Crystal, Symmetry, System, Theory, Remark, Energy relative to the Ccce structure [meV/atom]
η-AuSn4, #68, started as Aea2, DFT-LDA, doubtful: it includes the strain energy of another functional's geometry, -0.030